r²SCAN predicts that CuGaSe2 (dopant: Cd, doping density: 10^16.2/cm³, growth: 525 °C at anion share 0 and Cu share 1) has a log10 of the holes per cm³ of 20.12, an acceptor level of 0.0408 eV, a log10 of the compensating charge per cm³ of 19.14 and a supersaturation of -0.738 eV.

r2SCAN predicts that NiGeS (Pca21) has a density of 6.11 g/cm³, an energy above competing phases of -47 meV/atom and a cohesive energy of 4.24 eV/atom.

r²SCAN+rVV10 gives niobium dioxide bromide (Ama2, No. 40) a volume of 17.3 Å³/atom.

PBE gives BaLa4InN4 (Cmmm, No. 65) a density of 6.29 g/cm³, an energy above competing phases of 117 meV/atom, a cohesive energy of 5.23 eV/atom and a states at Fermi level of 0.57 per eV per atom.

r2SCAN gives K2NiF4-type Ba2ZrS4 a density of 4.18 g/cm³, an energy above competing phases of -3 meV/atom and a cohesive energy of 5.31 eV/atom.

PBE force theorem, mean field gives Rb2MnPdF6 (P4/mmm, No. 123) (transition: Néel) a mean-field Néel temperature by the force theorem of 685 K.

r²SCAN+rVV10 predicts that TlLaTe4 (P4/nbm, No. 125) has a density of 6.79 g/cm³ and a cohesive energy of 3.67 eV/atom.

PBEsol predicts that CsTaB2O6 (Amm2, No. 38) has a density of 4.90 g/cm³.

PBE+D3 predicts that a (11-20)-oriented surface of In5Sb4Bi (R3m, No. 160) (9.3 Å film) has a surface ionization energy of 4.32 eV.

r2SCAN predicts that LiIn4F5 (I4/m, No. 87) has an electronic permittivity by r2SCAN of 6.64.

PBEsol predicts that TaW2 (P-3m1, No. 164) has a density of states within about 0.2 eV of the Fermi level of 0.425 states/eV per atom, a mean Fermi velocity of 7.730 10⁵ m/s, a Drude plasma energy (mean over directions) of 7.414 eV, a Drude plasma energy (in the basal plane) of 7.411 eV, a Drude plasma energy (along c) of 7.419 eV and a resistivity times mean free path, ρλ (mean over directions) of 8.558 10⁻¹⁶ Ω m².

r²SCAN+D3(BJ)-ATM gives Zr3NbN4 (P4/mmm, No. 123) a calculated band gap of 0.00 eV.

PBE predicts that Mg2ZrTiO6 (P4/mmm, No. 123) has a lowest optical phonon at the zone centre (negative if imaginary) of -301.8 cm⁻¹.

PBE gives LiGa2SbO6 (R3) a formation energy of -1.69 eV/atom.

PBEsol+DMFT at 1200 K with a fixed double counting, paramagnetic predicts that MnCoIrSi (F-43m, No. 216) (double counting: fixed, kelvin: 1200) has a paramagnet's gap by DMFT of 0.0 eV, a paramagnet's largest lasting local moment along one axis by DMFT of 3.4 μB and a largest instantaneous local moment along one axis by DMFT of 3.57 μB.

r2SCAN gives TiPtAl2 (P3m1, No. 156) a shear modulus (Hill average) of 57.96 GPa, a Young's modulus (Hill average) of 152.3 GPa, an elastic constant C11 of 200.9 GPa, an elastic constant C12 of 103.0 GPa, an elastic constant C13 of 86.85 GPa and an elastic constant C33 of 278.1 GPa.

PBEsol+DMFT at 600 K with U = 6.9 eV and a fixed double counting, paramagnetic gives Zr8Fe4B (Fd-3m) (u: 6.9, double counting: fixed, kelvin: 600) a paramagnet's gap by DMFT of 0.0 eV, a mass enhancement by DMFT of 1.3, an electronic heat capacity coefficient γ by DMFT, per formula unit of 40.3 mJ/(mol K²), a paramagnet's largest lasting local moment along one axis by DMFT of 0.5 μB and a largest instantaneous local moment along one axis by DMFT of 1.92 μB.

HSE06 predicts that potassium hexafluorogallate (Fm-3m, No. 225) has a calculated band gap of 8.16 eV.

PBEsol+DMFT at 600 K predicts that CaCoO2 (Fd-3m) (double counting: following, kelvin: 600) has a magnetic ions' share of the states at the poorer edge of the gap by DMFT, taken as 0 if there is no gap or a wide band sets it of 81 %.

r2SCAN predicts that Sr6Si2NH (P4/m, No. 83) has a magnetic moment of 0.00 μB/atom.

PBE gives Pd3Rh/Rh/Pt(111) (ε = +1.5%) a d-band centre of -2.07 eV.

r2SCAN predicts that cadmium (P-3m1, No. 164) has an energy above competing phases of 8 meV/atom and a states at Fermi level of 0.31 per eV per atom.

r²SCAN+U predicts that Ba2CrWO6 (I4/mmm, No. 139) (remark: the magnetic order is undecided) has a magnetic moment of 0.00 μB/atom.

PBEsol predicts that ZrGa2Al (I4/mmm, No. 139) has a phonon-limited resistivity at 300 K along the best direction of 8.66 μΩ cm, a ratio of the highest to the lowest resistivity by direction of 3.11, a phonon-limited resistivity at 77 K by Ziman's formula of 1.50 μΩ cm, a rise of the phonon-limited resistivity with temperature at 300 K of 0.373 % per K, a Drude lifetime of the electrons at 300 K of 21.8 fs and a plasma energy in PBEsol of 4.48 eV.